Computed values

Crystal	Space group	Case	Functional	Remark	Result
fresnoite (Ba$_{2}$TiSi$_{2}$O$_{8}$)	-	V$_\text{Ba}$ center	r2SCAN with HSE06 band edges	further charges may be stable	zero-phonon line energy E$_{ZPL}$ for capture of an electron by the defect with charge -1 3.87 eV; relaxation energy for electron capture in charge state -1 1.40 eV; average phonon energy for electron capture in charge state -1 76 meV; lower bound to the Huang-Rhys S factor for electron capture at a centre in charge state -1 18.3; classical barrier height E$_{b}$ for radiationless electron capture at defect charge -1 1.09 eV; vertical emission energy for radiative electron capture by the -1 state 2.47 eV
Hg$_{3}$AsS$_{4}$Cl	#186	-	r2SCAN+SOC	-	undoped electrical conductivity over relaxation time along the a axis at 900 K 0.00026 ×10¹⁸ per Ω m s; undoped electrical conductivity over relaxation time along the c axis at 900 K 0.00016 ×10¹⁸ per Ω m s
BaSrNdAlSe$_{5}$	#69	-	r2SCAN meta-GGA	-	formation enthalpy -1.97 eV atom⁻¹
In2Zr5N3	R-3m	-	r2SCAN with the coupling to phonons	-	linear specific heat coefficient at the r2SCAN level 14.48 mJ/(mol K²)
niobium molybdenum oxide (Nb$_{2}$MoO$_{6}$)	#13	-	r2SCAN+U	-	bulk elastic modulus 187 GPa
lanthanum silver sulfide (La$_{4}$Ag$_{2}$S)	#12	-	r2SCAN meta-GGA	-	elastic modulus c$_{11}$ 59.1 GPa; elastic modulus c$_{12}$ 38.9 GPa; elastic modulus c$_{13}$ 41.3 GPa; elastic modulus c$_{22}$ 73.8 GPa; elastic modulus c$_{23}$ 40.2 GPa; elastic modulus c$_{33}$ 78.8 GPa
Pd-Au-Pb compound Pd$_{4}$Au$_{3}$Pb	#139	-	r2SCAN meta-GGA	-	interband part of Im ε(ω) at a photon energy of 0.5 eV 65; interband part of Im ε(ω) at a photon energy of 0.75 eV 37; interband part of Im ε(ω) at a photon energy of 1 eV 36; interband part of Im ε(ω) at a photon energy of 1.25 eV 32; interband part of Im ε(ω) at a photon energy of 1.5 eV 23; interband part of Im ε(ω) at a photon energy of 2 eV 18
Te2SeSO8	Cm	-0.5% uniaxial strain along [010]	r2SCAN meta-GGA	-	mean atomic volume 15.2 A^3/atom
RhSbP	#14	Ge$_\text{P}$ center, at the allowed chemical potentials that minimize its formation energy	r2SCAN with HSE06 band edges	-	formation energy with the Fermi level at midgap 0.37 eV
NiAl(110)/Al$_{2}$O$_{3}$(01−12) (corundum structure) interface	-	-	r2SCAN+rVV10 with HSE06 band edges	-	barrier height Φ$_{Bn}$ 3.94 eV
La-Co-Ga compound LaCo$_{4}$Ga$_{6}$	#187	-	r2SCAN+SOC	-	MAE per unit volume 0.16 MJ/m³; magneto-crystalline anisotropy energy E$_{MCA}$ 0.054 meV per magnetic atom
yttrium scandium aluminum nitride (YSc$_{2}$AlN$_{4}$)	#47	-	DFT (PBEsol)	-	lowest ω$_{opt}$(Γ) (< 0 if imaginary) -160.1 1/cm
rock-salt LuTe	Fm-3m	-	r2SCAN+rVV10	-	L* value 70; a* -2; colour coordinate b* 39; CIELAB chroma 39
KIBr2	R-3m	-	AFQMC	-	E$_{coh}$ per atom 2.236 eV atom⁻¹
Ag2MnSnTe4	Pmn21	-	r2SCAN+rVV10	-	Ag-site V$_{zz}$ -2.69 ×10²¹ V/m²; EFG asymmetry parameter η at the Ag site 0.41; Mn-site V$_{zz}$ 0.86 ×10²¹ V/m²; EFG asymmetry parameter η at the Mn site 0.59; absolute value of the nuclear quadrupole coupling constant of manganese 6.83 MHz; Mn NQR frequency ν$_{NQR}$ (highest line) 1.93 MHz
thorium uranium nitride (Th$_{2}$U$_{2}$N$_{7}$)	#227	-	r2SCAN meta-GGA	-	mean Bader atomic volume of thorium 18.3 Å^3; mean Bader atomic volume of uranium 15.0 Å^3; mean Bader atomic volume of nitrogen 13.9 Å^3